Simulation summary

* NdZnAl3 (space group I4mm): r2SCAN meta-GGA E_surf for the lowest-energy termination of the most easily formed face 1.09 J/m², work function of the most stable termination of the lowest-energy surface 4.05 eV, top-view Al coverage of the most stable facet 68 %